Computed values

HfTaCr₂C₄ (No. 166) by PBEsol+DMFT → γ 29.640 mJ/(mol K²)
IrRhZnGa (No. 216), biaxial ε∥ = -1.5%, (110) plane by PBEsol+DMFT → γ 2.412 mJ/(mol K²)
Ti₂AuZn₃ (No. 69) by r2SCAN → energy above the convex hull 35 meV atom⁻¹, cohesive energy 3.18 eV/atom, density of states at the Fermi level 0.44 per eV per atom, bare Sommerfeld coefficient 6.24 mJ/(mol K²), mass density 8.72 g cm⁻³, formation energy per atom including spin-orbit coupling -0.326 eV/atom
Ti₄ZnInO₂ (No. 187) by PBEsol+DMFT → γ 21.240 mJ/(mol K²)
CoPd₃Zn₄ (No. 123) by PBEsol+DMFT → γ 7.560 mJ/(mol K²)
CaPd₂O₄ (No. 88) by r2SCAN → energy above the convex hull 90 meV atom⁻¹, cohesive energy 4.41 eV/atom, density of states at the Fermi level 0.52 per eV per atom, bare Sommerfeld coefficient 8.61 mJ/(mol K²), mass density 6.19 g cm⁻³
Sc₂Pd₅Zn (No. 55) by r2SCAN → energy above the convex hull 0.0 meV atom⁻¹, cohesive energy 4.65 eV/atom, density of states at the Fermi level 0.16 per eV per atom, bare Sommerfeld coefficient 3.12 mJ/(mol K²), mass density 9.19 g cm⁻³
CaPd₂In (No. 194) by r2SCAN → energy above the convex hull 10 meV atom⁻¹, cohesive energy 3.89 eV/atom, density of states at the Fermi level 0.41 per eV per atom, bare Sommerfeld coefficient 3.84 mJ/(mol K²), mass density 7.38 g cm⁻³
LaScPd2Ga2 (P-3m1) by r2SCAN → energy above the convex hull 0.0 meV atom⁻¹, cohesive energy 4.54 eV/atom, density of states at the Fermi level 0.67 per eV per atom, bare Sommerfeld coefficient 9.42 mJ/(mol K²), mass density 7.40 g cm⁻³
InNbO4 (P2/c) by r2SCAN → lattice vibrational entropy at 50 K 6.0 J/(mol K), lattice vibrational entropy at 100 K 25.8 J/(mol K), lattice vibrational entropy at 200 K 72.0 J/(mol K), lattice vibrational entropy at 298 K 112.8 J/(mol K), lattice vibrational entropy at 600 K 202.2 J/(mol K), lattice vibrational entropy at 1000 K 274.8 J/(mol K)
CoCu₆ (No. 148) by PBEsol+DMFT → γ 31.794 mJ/(mol K²)
CePd2GeSi (I4mm) by r2SCAN → energy above the convex hull 0.0 meV atom⁻¹, cohesive energy 5.04 eV/atom, density of states at the Fermi level 0.60 per eV per atom, bare Sommerfeld coefficient 7.05 mJ/(mol K²), mass density 8.20 g cm⁻³
Cu₆InAl₆ (No. 71) by r2SCAN → energy above the convex hull 94 meV atom⁻¹, cohesive energy 3.77 eV/atom, density of states at the Fermi level 0.35 per eV per atom, bare Sommerfeld coefficient 10.8 mJ/(mol K²), mass density 5.90 g cm⁻³
amorphous Hf-Al-Y-O-N (cation ratio Hf:Al:Y = 56:24:20, N/(N+O) = 0.17) by r2SCAN+rVV10 (remark: a learned potential made the glass) → vibrational contribution to the entropy at 300 K 2.32 k_B per atom, phonon zero-point energy 70.8 meV atom⁻¹
PtZnGa₂ (No. 63) by r2SCAN → energy above the convex hull 34 meV atom⁻¹, cohesive energy 3.65 eV/atom, density of states at the Fermi level 0.27 per eV per atom, bare Sommerfeld coefficient 2.56 mJ/(mol K²), mass density 10.28 g cm⁻³, formation energy per atom including spin-orbit coupling -0.434 eV/atom
Ta2CuRuNi2Ga2 (C222), on the lattice of V2CuRuNi2Ga2 by PBEsol+DMFT → γ 9.888 mJ/(mol K²)
Ca₂LaIr (No. 63) by r2SCAN+rVV10 → energy above the convex hull 7 meV atom⁻¹, cohesive energy 4.46 eV/atom, density of states at the Fermi level 0.46 per eV per atom, bare Sommerfeld coefficient 4.32 mJ/(mol K²), mass density 5.50 g cm⁻³, formation energy per atom including spin-orbit coupling -0.374 eV/atom
Y₂RuAgC (No. 123) by r2SCAN → energy above the convex hull 0.0 meV atom⁻¹, cohesive energy 5.44 eV/atom, density of states at the Fermi level 0.43 per eV per atom, bare Sommerfeld coefficient 5.05 mJ/(mol K²), mass density 6.87 g cm⁻³
La₂Ir₄ZnGe₃ (No. 115) by r2SCAN, harmonic, at constant volume → CV(298 K) from r2SCAN harmonic phonons 239 J/(mol K)
Ni₃RuSi₄ (No. 6) by r2SCAN → energy above the convex hull 7 meV atom⁻¹, cohesive energy 5.39 eV/atom, density of states at the Fermi level 0.20 per eV per atom, bare Sommerfeld coefficient 3.76 mJ/(mol K²), mass density 6.56 g cm⁻³
AlB2-type titanium diboride (TiB2) by PBEsol+DMFT → γ 1.107 mJ/(mol K²) [lab value: Sommerfeld coefficient 1.08 mJ/(mol K²)]
NiPdSe₂ (No. 2) by r2SCAN → energy above the convex hull 105 meV atom⁻¹, cohesive energy 3.72 eV/atom, density of states at the Fermi level 0.07 per eV per atom, bare Sommerfeld coefficient 0.64 mJ/(mol K²), mass density 6.46 g cm⁻³
mayenite electride (Ca₆Al₇O₁₆) by r2SCAN → specific heat (300 K) 0.772 J/g·K, electronic heat capacity 3 J/(mol K)
Eu₅Cr₂O₁₂ (No. 12) by r2SCAN → energy above the convex hull 36 meV atom⁻¹, cohesive energy 5.56 eV/atom, density of states at the Fermi level 0.27 per eV per atom, bare Sommerfeld coefficient 12.0 mJ/(mol K²), mass density 6.93 g cm⁻³
LaZnAsSe (No. 166) by r2SCAN+rVV10 → Cv(50 K) 41.2 J/(mol K), Cv(100 K) 74.4 J/(mol K), Cv(200 K) 92.0 J/(mol K), Cv(298 K) 96.4 J/(mol K), Cv(600 K) 98.8 J/(mol K), Cv(1000 K) 99.6 J/(mol K)
IrPtGe₆S₂ (No. 2) by r2SCAN → energy above the convex hull 123 meV atom⁻¹, cohesive energy 4.47 eV/atom, density of states at the Fermi level 0.31 per eV per atom, bare Sommerfeld coefficient 7.4 mJ/(mol K²), mass density 7.64 g cm⁻³, formation energy per atom including spin-orbit coupling -0.261 eV/atom
BiSb₃ (No. 166) by r2SCAN+rVV10 → energy above the convex hull 7 meV atom⁻¹, cohesive energy 2.73 eV/atom, density of states at the Fermi level 0.08 per eV per atom, bare Sommerfeld coefficient 0.72 mJ/(mol K²), mass density 7.40 g cm⁻³, formation energy per atom including spin-orbit coupling 0.017 eV/atom
MgCd₂S₂Se (No. 44) by PBEsol → frequency of the lowest Γ-point optical mode (negative values denote imaginary frequencies) 46.81 1/cm, coefficient of linear expansion at 300 K averaged over the three principal axes 3.045 ppm/K, Gruneisen gamma at 300 K 0.341, constant-pressure heat capacity at 300 K 138.66 J/(mol K), entropy (298.15 K) 213.12 J/(mol K)
Mo5Re24 (I-43m) by r2SCAN → energy above the convex hull 0.0 meV atom⁻¹, cohesive energy 7.24 eV/atom, density of states at the Fermi level 0.94 per eV per atom, bare Sommerfeld coefficient 64.4 mJ/(mol K²), mass density 18.71 g cm⁻³, formation energy per atom including spin-orbit coupling -0.019 eV/atom
Co₃PtNi₃ (No. 176) by PBEsol+DMFT → γ 126.98 mJ/(mol K²)
Hf₃VCo₄ (No. 123), biaxial ε∥ = -2%, (001) plane by PBEsol+DMFT → γ 43.232 mJ/(mol K²)
HfV₂C₂ (No. 166), [112̄0] axis strained uniaxially by +1.5% by PBEsol+DMFT → γ 6.430 mJ/(mol K²)